| crystal | space group | functional | remark | result |
|---|---|---|---|---|
| RbLiIrCl₆ | P3̄1m | PBEsol | - | unit cell volume (18 atoms) 460.2 Å³ |
| BaSnF6 | Fm-3m | PBEsol | - | cell volume V (32 atoms) 750.8 Å³; volume per atom 23.46 Å³ |
| FeB-type titanium monosilicide | Pnma | revPBE | - | conventional cell volume 121.2 Å³; number of atoms in the cell 8; volume per atom 15.15 Å³ |
| Pd₄AuCuSn₄ | Pm | r²SCAN | - | cell volume (Z = 1) 189.4 Å³ |
| GdLuGe | Pnma | r²SCAN | - | unit cell volume (Z = 4) 299.9 Å³ |
| TiIr₃Te₆ | P3̄1c | r²SCAN | - | cell volume V (Z = 2) 480.4 Å³ |
| Dy₄HfMo₃O₁₄ | R3̄ | r²SCAN+U | - | conventional cell volume (hexagonal axes, Z = 3) 825.0 Å³ |
| ScTiFe₄ | F4̄3m | SevenNet-0 (machine-learned potential) | - | volume of the conventional unit cell (Z = 4) 323.6 Å³; volume per atom 13.48 Å³ |
| FeB-type lanthanum monosilicide | - | r²SCAN+D4 | - | cell volume V (Z = 4) 205.2 Å³; volume per atom 25.65 Å³ |
| stannite-type copper zinc germanium sulfide | - | r²SCAN | - | volume of the unit cell (Z = 2) 296.3 Å³ |
| FePtPdNi | Pmm2 | EAM (force field) | - | unit cell volume (Z = 3) 155.5 Å³; volume per atom 12.96 Å³ |
| AgBa₂ReO₆ | Fm3̄m | HSE06 | - | unit cell volume 604.6 Å³; number of atoms in the cell 40 |
| strontium selenate | I4₁/a | r²SCAN | - | conventional cell volume (Z = 4) 334.1 Å³ |
| CaZn₂O₃ | P6₃mc | rigid-ion Morse (force field) | - | unit cell volume 165.0 Å³; number of formula units Z 2; volume per atom 13.75 Å³ |
| Cd₄ZnS₅ | I4̄ | r²SCAN+rVV10 | - | cell volume (20 atoms) 475.0 Å³ |
| Mo₃P₂ | Pnma | r²SCAN | - | cell volume (Z = 4) 286.2 Å³; volume per atom 14.31 Å³ |
| CFN | I4mm | r²SCAN+D3(BJ) | doubtful: two programs disagree under rVV10 | volume of the unit cell (6 atoms) 95.70 Å³; volume per atom 15.95 Å³ |
| Ruddlesden-Popper Sr₂HfO₄ | I4/mmm | PET-OMat-S (machine-learned potential) | - | cell volume (Z = 2) 217.0 Å³ |
| AlGa3P3As | R3m | r²SCAN+SOC | - | unit cell volume (hexagonal axes) 501.8 Å³; number of atoms in the cell 24; volume per atom 20.91 Å³ |
| cubic lanthanum aluminate | Pm3̄m | PET-OMat-S (machine-learned potential) | - | volume of the conventional unit cell 55.31 Å³; number of formula units Z 1; volume per atom 11.06 Å³ |
| YTaIr₂Sb₂ | Pmn2₁ | PBEsol | - | volume of the unit cell (Z = 2) 252.8 Å³; volume per atom 21.07 Å³ |
| K₂EuSiSe₅ | P2₁/c | r²SCAN+D3 | - | cell volume 1000 Å³; number of atoms in the cell 36 |
| Cd3BeS4 | I-42m | r²SCAN+rVV10 | - | volume of the conventional unit cell (Z = 2) 348.5 Å³ |
| Hf₃PtS₃Se₅ | P3m1 | vdW-DF-C09 | - | cell volume (Z = 1) 272.7 Å³; volume per atom 22.72 Å³ |